DFT results

r2SCAN gives the 119Sn Mössbauer spectrum of In13Sn3 (Amm2) a ⟨δ⟩ relative to CaSnO3 or SnO2 of 2.69 mm/s.